Simulation summary

At the DFT (r2SCAN) level, BeSc3Si3 [Imm2] shows a volume of the unit cell (14 atoms) of 237.0 Å³.
According to SevenNet-0 (machine-learned potential), K3CsS2 [P-4m2] has a volume of the unit cell of 226.2 Å³ and a number of formula units Z of 1.
At the DFT (PBEsol) level, Hg2BeSTe2 [P63mc] shows a volume of the unit cell of 325.7 Å³ and a number of formula units Z of 2.
According to DFT (r2SCAN), RbF [Pm-3m] has a volume of the unit cell (Z = 1) of 38.51 Å³.
At the HSE06+D3(BJ) level, BiSbS2F2 [Pmn21] shows a volume of the unit cell (Z = 2) of 215.5 Å³.
According to DFT (PBEsol), Co5PbGe [P4/mmm] has a volume of the unit cell of 91.14 Å³ and a number of formula units Z of 1.
At the DFT (r2SCAN) level, Ni2BeSi2 [P-3m1] shows a volume of the unit cell of 56.05 Å³ and a number of formula units Z of 1.
According to SevenNet-l3i5 (machine-learned potential), CoCdO3 [Pm-3m] has a volume of the unit cell of 53.30 Å³, a number of formula units Z of 1 and a volume per atom of 10.66 Å³.
At the DFT (r2SCAN) level, Al2Pd2La [I4/mmm] shows a volume of the unit cell (Z = 2) of 198.5 Å³ and a volume per atom of 19.85 Å³.
At the DFT (PBEsol) level, AgGaTe2 [I-42d] shows a volume of the unit cell (16 atoms) of 477.2 Å³.
According to r2SCAN+rVV10, Nb2Te3 [P63/mmc] has a volume of the unit cell (10 atoms) of 249.5 Å³.
At the DFT (r2SCAN) level, Ga9Ir2Sc3 [Immm] shows a volume of the unit cell of 459.5 Å³ and a number of formula units Z of 2.
At the optB88-vdW level, β-SnS shows a volume of the unit cell (Z = 4) of 204.8 Å³ and a volume per atom of 25.60 Å³.
According to MACE-MPA-0 (machine-learned potential), HgCoCd2Te4 [Pmm2] has a volume of the unit cell of 268.6 Å³ and a number of atoms in the cell of 8.
According to DFT (r2SCAN), Cd3STe2 [I4/mmm] has a volume of the unit cell (12 atoms) of 312.8 Å³.
According to DFT (r2SCAN), PdRhO2 delafossite has a volume of the unit cell (hexagonal axes) of 144.9 Å³, a number of formula units Z of 3 and a volume per atom of 12.07 Å³.
At the DFT (PBEsol) level, VS [P-6m2] shows a volume of the unit cell of 25.50 Å³ and a number of atoms in the cell of 2.
At the DFT (PBEsol) level, Cu3In2Te2 [R-3m] shows a volume of the unit cell (hexagonal axes, Z = 3) of 438.5 Å³.
According to DFT (r2SCAN), Tl2PbS2 [R-3m] has a volume of the unit cell (hexagonal axes) of 443.1 Å³, a number of formula units Z of 3 and a volume per atom of 29.54 Å³.
According to r2SCAN+rVV10, PdMgTe [F-43m] has a volume of the unit cell of 254.3 Å³, a number of formula units Z of 4 and a volume per atom of 21.19 Å³.
At the DFT (r2SCAN) level, CoHfGe [Pnma] shows a volume of the unit cell (12 atoms) of 181.3 Å³.
According to PET-OMat-S (machine-learned potential), CoMo [Pm-3m] has a volume of the unit cell (2 atoms) of 26.91 Å³.
At the PET-OMat-S (machine-learned potential) level, Sc2Ta3TiFe6 [I4mm] shows a volume of the unit cell of 344.3 Å³ and a number of formula units Z of 2.
At the DFT (r2SCAN) level, CuLa4Sb4 [P-4m2] shows a volume of the unit cell of 286.3 Å³ and a number of formula units Z of 1.